DFT results

MoC (11-20) [P-6m2]/GaN (11-20) [P6_3mc] / r²SCAN+rVV10 (remark: this method failed a lab check: work of separation) / W_sep: 2.67 J/m2
Pd6PtBi2 in C2/m / DFT (r2SCAN) / shortest Pd–Pd bond length: 2.74 Å / nearest-neighbour Pd–Bi distance: 2.78 Å / nearest-neighbour Pd–Pt distance: 2.85 Å
ScYAl2N4 in P2/m / hybrid DFT (HSE06) / calculated bandgap energy: 1.75 eV
Hg3SnS2F6 in P-3m1 / DFT (r2SCAN) / E_hull: 0.0 meV/atom / cohesive energy Ec: 3.09 eV atom⁻¹ / density: 6.69 g cm⁻³ / formation energy per atom including spin-orbit coupling: -1.763 eV atom⁻¹
NbTe4Br in C2/c / r²SCAN+rVV10 / n(Nb 4d) per atom summed over filled states: 4.4 / n(Te 5s) per atom summed over filled states: 1.9 / occupied Te 5s band centre relative to the VBM: -10.95 eV / n(Te 5p) per atom summed over filled states: 4.0 / occupied Te 5p band centre relative to the VBM: -2.72 eV / n(Br 4p) per atom summed over filled states: 5.4
Cs2NaIrF6 in R-3m / DFT (r2SCAN) / nearest-neighbour Ir–F distance: 2.02 Å / nearest-neighbour Na–F distance: 2.22 Å / nearest-neighbour Cs–F distance: 3.13 Å
HfC (100) [Fm-3m]/BaNiO3 (11-20) [P6_3/mmc] / r²SCAN+rVV10 / d_min (film–substrate): 1.40 Å / interfacial dipole energy: -0.17 eV
Ti8Ga4CN3 in P-3m1 / DFT (r2SCAN) / unscreened Drude plasma energy: 3.02 eV / minimum principal-axis bare plasma energy ħω_p,min: 2.42 eV / lowest bulk plasmon energy: 15.84 eV / solar absorptance αs (opaque): 46 % / luminous transmittance of a 10 nm thick film: 19 % / hyperbolic window width: 0.00 eV
NiAl3 in C2/m, +2% uniaxial deformation along [100], cell otherwise fixed / PET-OMAD-S (machine-learned potential) (remark: without LO-TO splitting) / highest-frequency Γ mode without LO–TO splitting: 384 1/cm
Sr6Se5S in C2/m, CB electrons / r²SCAN + spin-orbit coupling / maximum power factor per unit relaxation time (PF/τ) at room temperature: 10 ×10¹⁰ W/(m K² s) / maximum power factor per unit relaxation time (PF/τ) at 600 K: 28 ×10¹⁰ W/(m K² s) / maximum power factor per unit relaxation time (PF/τ) at 900 K: 48 ×10¹⁰ W/(m K² s)
ZnV2O6 in P-31m / r²SCAN shifted to the HSE06 gap / static refractive index n(0): 2.78 / ion-clamped dielectric constant: 7.73 / refractive index n (λ = 589 nm): 3.09 / long-wavelength birefringence: 0.289 / birefringence at 589 nm: 0.364 / V-number: 6.1
CaB2C6 in Fmm2 / the study of doping limits (r²SCAN, against HSE06's band edges) / n-type pinning energy below the CBM: -0.59 eV / p-type Fermi level limit above Ev: 0.50 eV
CuRh5Al9 in R3, P = 6 GPa / DFT (r2SCAN) / calculated bandgap energy: 0.00 eV
ZrIrAl in Pnma / DFT (r2SCAN) / formation energy: -1.02 eV atom⁻¹
SrSe3 in Pc / r²SCAN+rVV10 / strontium electric field gradient (Vzz): -3.13 ×10²¹ V/m² / asymmetry parameter η of the Sr EFG tensor: 0.25 / magnitude of CQ(Sr): 23.1 MHz / highest pure quadrupole resonance frequency of strontium: 3.82 MHz
ZnPt2Si2 in C2/m / DFT-PBEsol / cell volume per atom: 15.9 Å³/atom
Sb2O3 in Pccn, Cu_i center, Δμ at the growth limit of lowest defect ΔHf / r²SCAN with HSE06 band edges / defect formation energy at the valence band maximum (q = 0): 2.54 eV / defect formation energy at the valence band maximum (q = -1): 4.82 eV
SmCrGe3 in P6_3/mmc, (10-11) facet, terminated by half a plane of Cr over Sm / DFT (r2SCAN) / vacuum work function: 3.50 eV
Cu2ZnSiTeS3 in Cm / hybrid DFT (HSE06) / ion-clamped dielectric constant: 6.83 / real part of the refractive index: 2.61 / n_max − n_min: 0.103 / sub-bandgap reflectance: 0.199 / electronic polarizability: 25.0 Å³ per formula unit
CoSnF4 in P-1 / r²SCAN+U / stiffness matrix element C45: -3.1 GPa / stiffness matrix element C46: -2.1 GPa / stiffness matrix element C56: -6.7 GPa
Ho2CdGe2 in P4/mbm / DFT (r2SCAN) / cell volume per atom: 21.8 Å³/atom
C3H3InO6 in P6_3, v_O center, Wyckoff 6c, x = 0.15, y = 0.54, z = 0.93, at equilibrium with the competing phases the host would decompose into / r²SCAN+rVV10 with HSE06 band edges (remark: further charges may be stable) / defect formation energy at the valence band maximum (q = +2): -2.51 eV / defect formation energy at the valence band maximum (q = +1): 0.26 eV / defect formation energy at the valence band maximum (q = 0): 2.28 eV
NaGeVSe3 in P2_1/m / r²SCAN + spin-orbit coupling / V orbital moment for magnetization along the b axis: -0.016 μB
LaPdGa2Al in I-4m2 / DFT (r2SCAN) / shear modulus μ: 40.7 GPa / Young's modulus (Y): 107 GPa / Poisson's ratio (μ): 0.31 / density: 6.94 g cm⁻³ / bulk modulus (K): 94.3 GPa / elastic anisotropy (universal index): 0.20
Ca2Sn3 in Cmce / DFT (r2SCAN) / density of states at the Fermi level with spin-orbit coupling: 0.43 per eV per atom
CoPd4Pt3 in C2/m / DFT (r2SCAN) / bulk resistivity times mean free path along the axis where the product is largest: 15.1 ×10⁻¹⁶ Ω m² / transport spin polarization Pt: 16 %
Cd3Te2Se in Cc / r²SCAN+rVV10 and r²SCAN / stiffness matrix element C46: -5.7 GPa
Sr(N3)2 in Fddd / GW (G0W0 from r²SCAN) / calculated bandgap energy: 6.95 eV
Cu2Al2Te3S in C2, (001) facet / r²SCAN+rVV10 / surface energy per unit area: 0.57 J/m2
Cs5AuO2Se in P4/mmm, on the lattice of Cs5AuO2Te / GW (G0W0 from HSE06) / calculated bandgap energy: 2.43 eV
PtS2 in P63mc / DFT (r2SCAN) (remark: signs depend on the cell's orientation) / second harmonic generation (SHG) coefficient d33: -68.9 pm/V / second harmonic generation (SHG) coefficient d31: -43.5 pm/V
NbV6Mo5 in Cmmm / DFT (r2SCAN) / Fermi-level density of states: 0.87 per eV per atom